V₁₂MnGa₃ (Pmmm) by r²SCAN => Drude plasma frequency 2.44 eV, Fermi velocity v_F (rms) 1.88 ×10⁵ m/s, product of electrical resistivity ρ and carrier mean free path λ 17.2 ×10⁻¹⁶ Ω m², minimum plasma energy ħω_p 2.27 eV, maximum Drude plasma frequency 2.69 eV, product of resistivity and electron mean free path along the most favourable axis 14.5 ×10⁻¹⁶ Ω m²
Y2Rh5As2 (P4/mmm) by r²SCAN => Drude plasma frequency 3.20 eV, Fermi velocity v_F (rms) 3.74 ×10⁵ m/s, product of electrical resistivity ρ and carrier mean free path λ 20.9 ×10⁻¹⁶ Ω m², minimum plasma energy ħω_p 3.06 eV, maximum Drude plasma frequency 3.27 eV, product of resistivity and electron mean free path along the most favourable axis 19.1 ×10⁻¹⁶ Ω m²
Au₇In₂SnBi₂ (C2/m) by r²SCAN => Drude plasma frequency 5.63 eV, Fermi velocity v_F (rms) 8.35 ×10⁵ m/s, product of electrical resistivity ρ and carrier mean free path λ 13.9 ×10⁻¹⁶ Ω m², minimum plasma energy ħω_p 3.24 eV, maximum Drude plasma frequency 6.76 eV, product of resistivity and electron mean free path along the most favourable axis 10.1 ×10⁻¹⁶ Ω m²
FePd₃Pt₂ (P2₁/m) by r²SCAN => Drude plasma frequency 5.06 eV, Fermi velocity v_F (rms) 4.28 ×10⁵ m/s, product of electrical resistivity ρ and carrier mean free path λ 9.87 ×10⁻¹⁶ Ω m², minimum plasma energy ħω_p 3.75 eV, maximum Drude plasma frequency 6.44 eV, product of resistivity and electron mean free path along the most favourable axis 5.87 ×10⁻¹⁶ Ω m²
Sr₆Ag₂Au (P2₁/c) by r²SCAN => Drude plasma frequency 1.95 eV, Fermi velocity v_F (rms) 2.78 ×10⁵ m/s, product of electrical resistivity ρ and carrier mean free path λ 38.9 ×10⁻¹⁶ Ω m², minimum plasma energy ħω_p 1.90 eV, maximum Drude plasma frequency 2.04 eV, product of resistivity and electron mean free path along the most favourable axis 37.3 ×10⁻¹⁶ Ω m²
HfRh₂ (Pnma) by r²SCAN => Drude plasma frequency 2.41 eV, Fermi velocity v_F (rms) 2.43 ×10⁵ m/s, product of electrical resistivity ρ and carrier mean free path λ 23.4 ×10⁻¹⁶ Ω m², minimum plasma energy ħω_p 2.12 eV, maximum Drude plasma frequency 2.76 eV, product of resistivity and electron mean free path along the most favourable axis 19.5 ×10⁻¹⁶ Ω m²
La₂Ni₃Zn₅ (P4̄m2) by r²SCAN => Drude plasma frequency 4.40 eV, Fermi velocity v_F (rms) 5.25 ×10⁵ m/s, product of electrical resistivity ρ and carrier mean free path λ 15.0 ×10⁻¹⁶ Ω m², minimum plasma energy ħω_p 1.98 eV, maximum Drude plasma frequency 5.20 eV, product of resistivity and electron mean free path along the most favourable axis 11.1 ×10⁻¹⁶ Ω m²
CrRh₆Zn (P4/mmm) by r²SCAN => Drude plasma frequency 4.28 eV, Fermi velocity v_F (rms) 2.88 ×10⁵ m/s, product of electrical resistivity ρ and carrier mean free path λ 8.94 ×10⁻¹⁶ Ω m², minimum plasma energy ħω_p 3.61 eV, maximum Drude plasma frequency 4.58 eV, product of resistivity and electron mean free path along the most favourable axis 7.93 ×10⁻¹⁶ Ω m²
HfTi₃Bi (C2/m) by r²SCAN => Drude plasma frequency 1.89 eV, Fermi velocity v_F (rms) 2.39 ×10⁵ m/s, product of electrical resistivity ρ and carrier mean free path λ 35.6 ×10⁻¹⁶ Ω m², minimum plasma energy ħω_p 1.29 eV, maximum Drude plasma frequency 2.29 eV, product of resistivity and electron mean free path along the most favourable axis 23.7 ×10⁻¹⁶ Ω m²
YCo2Ga (Pmma) by r²SCAN => Drude plasma frequency 2.60 eV, Fermi velocity v_F (rms) 2.66 ×10⁵ m/s, product of electrical resistivity ρ and carrier mean free path λ 20.8 ×10⁻¹⁶ Ω m², minimum plasma energy ħω_p 1.31 eV, maximum Drude plasma frequency 3.17 eV, product of resistivity and electron mean free path along the most favourable axis 13.9 ×10⁻¹⁶ Ω m²
ZrGa2 (Cmmm) by r²SCAN => Drude plasma frequency 4.16 eV, Fermi velocity v_F (rms) 6.25 ×10⁵ m/s, product of electrical resistivity ρ and carrier mean free path λ 18.6 ×10⁻¹⁶ Ω m², minimum plasma energy ħω_p 3.45 eV, maximum Drude plasma frequency 4.53 eV, product of resistivity and electron mean free path along the most favourable axis 14.5 ×10⁻¹⁶ Ω m²
Eu₃ReO₆ (P2₁/c) by r²SCAN => Drude plasma frequency 0.62 eV, Fermi velocity v_F (rms) 0.50 ×10⁵ m/s, product of electrical resistivity ρ and carrier mean free path λ 68.8 ×10⁻¹⁶ Ω m², minimum plasma energy ħω_p 0.54 eV, maximum Drude plasma frequency 0.67 eV, product of resistivity and electron mean free path along the most favourable axis 60.0 ×10⁻¹⁶ Ω m²
Tl₃Sr₂CeSe₆ (C2/m) by r2SCAN+rVV10 => Drude plasma frequency 1.62 eV, Fermi velocity v_F (rms) 2.22 ×10⁵ m/s, product of electrical resistivity ρ and carrier mean free path λ 44.9 ×10⁻¹⁶ Ω m², minimum plasma energy ħω_p 1.23 eV, maximum Drude plasma frequency 2.07 eV, product of resistivity and electron mean free path along the most favourable axis 29.5 ×10⁻¹⁶ Ω m²
SrCaZn₂Sn₂ (P3̄m1) by r²SCAN => Drude plasma frequency 1.39 eV, Fermi velocity v_F (rms) 4.36 ×10⁵ m/s, product of electrical resistivity ρ and carrier mean free path λ 134 ×10⁻¹⁶ Ω m², minimum plasma energy ħω_p 0.67 eV, maximum Drude plasma frequency 1.64 eV, product of resistivity and electron mean free path along the most favourable axis 102 ×10⁻¹⁶ Ω m²
ordered TiGe₀.₂₅Si₁.₇₅ (P1̄) by r²SCAN => Drude plasma frequency 2.95 eV, Fermi velocity v_F (rms) 4.54 ×10⁵ m/s, product of electrical resistivity ρ and carrier mean free path λ 27.0 ×10⁻¹⁶ Ω m², minimum plasma energy ħω_p 2.06 eV, maximum Drude plasma frequency 3.37 eV, product of resistivity and electron mean free path along the most favourable axis 21.5 ×10⁻¹⁶ Ω m²
Li₄Au₅ (I4/mmm) by r²SCAN => Drude plasma frequency 4.80 eV, Fermi velocity v_F (rms) 8.72 ×10⁵ m/s, product of electrical resistivity ρ and carrier mean free path λ 19.3 ×10⁻¹⁶ Ω m², minimum plasma energy ħω_p 4.56 eV, maximum Drude plasma frequency 5.25 eV, product of resistivity and electron mean free path along the most favourable axis 15.8 ×10⁻¹⁶ Ω m²
Hf₂Nb₂C₃ (C2/m) by r²SCAN => Drude plasma frequency 3.79 eV, Fermi velocity v_F (rms) 4.97 ×10⁵ m/s, product of electrical resistivity ρ and carrier mean free path λ 17.9 ×10⁻¹⁶ Ω m², minimum plasma energy ħω_p 3.12 eV, maximum Drude plasma frequency 4.59 eV, product of resistivity and electron mean free path along the most favourable axis 12.6 ×10⁻¹⁶ Ω m²
Y₂ZnSi (P2₁/m) by r²SCAN => Drude plasma frequency 2.71 eV, Fermi velocity v_F (rms) 3.27 ×10⁵ m/s, product of electrical resistivity ρ and carrier mean free path λ 23.2 ×10⁻¹⁶ Ω m², minimum plasma energy ħω_p 2.19 eV, maximum Drude plasma frequency 3.10 eV, product of resistivity and electron mean free path along the most favourable axis 18.1 ×10⁻¹⁶ Ω m²
ZrTi7Co5 (Imm2) by r²SCAN => Drude plasma frequency 1.41 eV, Fermi velocity v_F (rms) 1.00 ×10⁵ m/s, product of electrical resistivity ρ and carrier mean free path λ 27.4 ×10⁻¹⁶ Ω m², minimum plasma energy ħω_p 1.24 eV, maximum Drude plasma frequency 1.49 eV, product of resistivity and electron mean free path along the most favourable axis 24.1 ×10⁻¹⁶ Ω m²
Sr₆AgZn₅ (Cmmm) by r²SCAN => Drude plasma frequency 4.14 eV, Fermi velocity v_F (rms) 5.41 ×10⁵ m/s, product of electrical resistivity ρ and carrier mean free path λ 17.4 ×10⁻¹⁶ Ω m², minimum plasma energy ħω_p 3.95 eV, maximum Drude plasma frequency 4.43 eV, product of resistivity and electron mean free path along the most favourable axis 15.0 ×10⁻¹⁶ Ω m²
Hf₂Zn₃Ga₃ (Pmmm) by r²SCAN => Drude plasma frequency 5.57 eV, Fermi velocity v_F (rms) 8.87 ×10⁵ m/s, product of electrical resistivity ρ and carrier mean free path λ 15.0 ×10⁻¹⁶ Ω m², minimum plasma energy ħω_p 5.43 eV, maximum Drude plasma frequency 5.72 eV, product of resistivity and electron mean free path along the most favourable axis 13.8 ×10⁻¹⁶ Ω m²
VMo (Imma) by r²SCAN => Drude plasma frequency 6.40 eV, Fermi velocity v_F (rms) 5.81 ×10⁵ m/s, product of electrical resistivity ρ and carrier mean free path λ 7.52 ×10⁻¹⁶ Ω m², minimum plasma energy ħω_p 5.53 eV, maximum Drude plasma frequency 7.04 eV, product of resistivity and electron mean free path along the most favourable axis 6.42 ×10⁻¹⁶ Ω m²
Y₃Zn₄Ga₄ (Immm) by r²SCAN => Drude plasma frequency 3.18 eV, Fermi velocity v_F (rms) 5.81 ×10⁵ m/s, product of electrical resistivity ρ and carrier mean free path λ 31.0 ×10⁻¹⁶ Ω m², minimum plasma energy ħω_p 2.74 eV, maximum Drude plasma frequency 3.85 eV, product of resistivity and electron mean free path along the most favourable axis 22.4 ×10⁻¹⁶ Ω m²
ScTiO (P4/nmm) by r²SCAN => Drude plasma frequency 2.21 eV, Fermi velocity v_F (rms) 1.99 ×10⁵ m/s, product of electrical resistivity ρ and carrier mean free path λ 23.1 ×10⁻¹⁶ Ω m², minimum plasma energy ħω_p 1.74 eV, maximum Drude plasma frequency 2.93 eV, product of resistivity and electron mean free path along the most favourable axis 14.5 ×10⁻¹⁶ Ω m²